First-principles data

* alpha-Ta5Si3, Si 2p3/2 XPS peak: HSE06 hybrid DFT E_B referred to the Fermi level 98.96 eV
* TiNbN2 [P4/mmm], Nb 3d5/2 core level: HSE06 hybrid DFT E_B referred to the Fermi level 203.20 eV
* In2BiS4 [#74], Bi 4f XPS peak, reference: bismuth, in space group 166: r2SCAN meta-GGA E_B referred to the Fermi level 158.79 eV, core-level binding energy shift 1.79 eV, initial-state CLS 1.62 eV, screening contribution to the core-level shift 0.18 eV
* 1T-CoTe2, Te 3d5/2 XPS peak: HSE06 hybrid DFT E_B referred to the Fermi level 569.25 eV